DFT results

Calculations on LaMg2CuAu4 (No. 166) with r²SCAN yield a convex hull distance ΔE_hull of 97 meV/atom, a cohesive energy per atom of 3.68 eV atom⁻¹, a density of states at the Fermi energy of 0.42 per eV per atom, a bare Sommerfeld coefficient of 7.84 mJ/(mol K²), a D_calc of 10.9 g/cm^3 and a ΔHf (incl. SOC) of -0.576 eV atom⁻¹.